According to DFT (PBEsol), Sc3V3Tl2C2 (space group P-4m2) (remark: another spin order may be lower) has a net moment per formula unit of 2.83 μB.
At the PBE+U level, the Gd-Co-Zn compound Gd2Co3Zn9 (space group Cmcm, no. 63) (remark: another spin order may be lower) shows a net moment per formula unit of 12.67 μB.